Computed values

Q: What does r²SCAN give for Ta2V2Mo3 (C2/m)?
A: The V$_{zz}$(Ta) is -0.98 ×10²¹ V/m², the Ta-site field-gradient asymmetry parameter is 0.05, the modulus of the tantalum nuclear quadrupole coupling e²Qq/h is 75.4 MHz, the highest pure quadrupole resonance frequency of tantalum is 16.2 MHz, the V$_{zz}$(V) is -0.33 ×10²¹ V/m² and the V-site field-gradient asymmetry parameter is 0.49.